AlCuNi3Si3 (R3)
functional: r²SCAN
unit cell volume (hexagonal axes): 279.6 Å³
number of formula units Z: 3

Al7Cu (Cmmm)
functional: GGA-PBE
unit cell volume: 254.0 Å³
number of atoms in the cell: 16

Bi14O20(SO4) (Cm)
functional: HSE06
unit cell volume (Z = 2): 1336 Å³
volume per atom: 17.13 Å³

ordered Si0.25Ge0.75 (R3m)
functional: GGA-PBEsol
unit cell volume (hexagonal axes, 24 atoms): 527.8 Å³
volume per atom: 21.99 Å³

In4NSbAs2 (Pmm2)
functional: r²SCAN
unit cell volume (8 atoms): 207.7 Å³

Pt7Rh2 (P-31m)
functional: r²SCAN
unit cell volume (Z = 1): 134.5 Å³
volume per atom: 14.95 Å³

NiIrMo2 (Cmmm)
functional: GGA-PBEsol
unit cell volume: 110.1 Å³
number of atoms in the cell: 8

ordered Sc0.5Ga0.5N (P4/mmm)
functional: SevenNet-0 (machine-learned potential)
unit cell volume: 43.05 Å³
number of atoms in the cell: 4